KNa2Au3AsP [R3m, No. 160] by SG4 -> volume of the unit cell (hexagonal axes, Z = 3) 553.1 Å³
Pd2Ni2GeSi [P4mm] by r2SCAN -> unit cell volume (6 atoms) 78.29 Å³
intermetallic K5Sr2Bi3 [I4/mmm, No. 139] by LDA -> volume of the unit cell 803.9 Å³, number of formula units Z 2
barium arsenide BaAs [P-62m, No. 189] by r2SCAN -> conventional cell volume (Z = 6) 436.4 Å³
AlPN2 [P2_1, No. 4] by r2SCAN -> volume of the conventional unit cell (8 atoms) 104.2 Å³, volume per atom 13.02 Å³
Na2TaNbO6 [P4/m] by SevenNet-l3i5 (machine-learned potential) -> volume of the unit cell 123.8 Å³, number of formula units Z 1
intermetallic Mn2RhSn3 [Cmmm, No. 65] by r2SCAN -> unit cell volume (Z = 2) 240.8 Å³, volume per atom 20.07 Å³
W3Ta8Mo [Immm] by EAM (force field) -> cell volume V 411.7 Å³, number of formula units Z 2